Simulation summary

* SrCoGe in P4/nmm: r2SCAN+rVV10 states at the Fermi level per eV per atom of its element (Sr 4d) 0.54, states at the Fermi level per eV per atom of its element (Co 3d) 0.59, states at the Fermi level per eV per atom of its element (Ge 4s) 0.044, states at the Fermi level per eV per atom of its element (Ge 4p) 0.29
* Ce3IrI3 in I4132: r2SCAN+rVV10 states at the Fermi level per eV per atom of its element (Ce 5d) 0.27, states at the Fermi level per eV per atom of its element (Ce 4f) 0.080, states at the Fermi level per eV per atom of its element (Ir 5d) 0.016, states at the Fermi level per eV per atom of its element (I 5p) 0.014